First-principles data

Sc2AuSe (R-3m) by r²SCAN -> absorptive part of the interband relative permittivity at 0.5 eV 27, absorptive part of the interband relative permittivity at 0.75 eV 24, absorptive part of the interband relative permittivity at 1 eV 26, absorptive part of the interband relative permittivity at 1.25 eV 19, absorptive part of the interband relative permittivity at 1.5 eV 14, absorptive part of the interband relative permittivity at 2 eV 16
Na₂Mn₂O₃ (P4₃2₁2) by r2SCAN+U -> E_above_hull 0.0 meV atom⁻¹, theoretical density 3.59 g/cm^3